r2SCAN+rVV10 run on KTe2 (space group Pmma) finished: total magnetic moment = 0.00 μB per formula unit
r2SCAN+rVV10 run on CaPb3Te4 (space group Cmmm) finished: magnetic moment = 0.00 μB per formula unit
r2SCAN+rVV10 run on Ag12Zn12PdIn11Se36 (space group Cm) finished: total magnetic moment per formula unit = 0.00 μB
PBE run on Ge(TeO3)2 (space group P-3) finished: magnetic moment = 0.00 μB per formula unit